DFT results

DFT (r2SCAN) predicts that monoclinic KCuP$_2$S$_5$ in #14 has a P–S nearest-neighbor distance of 1.97 Å, a Cu–S nearest-neighbor distance of 2.26 Å and a K–S nearest-neighbor distance of 3.30 Å.

rev-vdW-DF2 gives hexagonal Ge$_3$SiC$_4$ in #187 (-1% uniaxial strain along [11-20]) a hole effective mass (harmonic mean over directions) of 0.605 m₀, an E$_{strain}$ of 1.998 meV/atom and an applied uniaxial stress (σ > 0 for tension) of -4.182 GPa.

r2SCAN + SOC gives electron carriers in monoclinic BaMg$_2$Al$_2$N$_4$ in #8 a S (900 K, doping 1e+18 cm⁻³) of -654 μV K⁻¹, a S (900 K, doping 1e+19 cm⁻³) of -456 μV K⁻¹, a S (900 K, doping 1e+20 cm⁻³) of -263 μV K⁻¹ and a S (900 K, doping 1e+21 cm⁻³) of -97 μV K⁻¹.

r2SCAN+rVV10 gives orthorhombic KTl$_2$TaS$_4$ in #31 a ΔH$_f$ of -1.0 eV per atom.

DFT (r2SCAN) gives Mg$_{\mathrm{Be}}$ in orthorhombic CsBeCuS$_2$ in #67 (1 in 8) a lattice parameter along the a axis of 5.652 Å, a b-axis lattice constant of 13.56 Å, a lattice parameter c of 5.984 Å, an avg. dopant–NN distance (4 neighbors) of 2.415 Å and a ΔV$_{atom}$/V$_{atom}$ of 2.014 %.

r2SCAN+rVV10 gives the hexagonal Co(0001)/cubic C(111) interface a shortest film–substrate distance of 1.98 Å.

DFT (r2SCAN) predicts that SrMgCu in C2/m has a stiffness matrix element C$_{46}$ of 3.1 GPa.

r2SCAN+rVV10 gives amorphous germanium-tellurium-selenium (5 at.% Ge, 76 at.% Te and 19 at.% Se) (remark: a learned potential made the glass) a volumetric mass density of 5.44 g cm⁻³.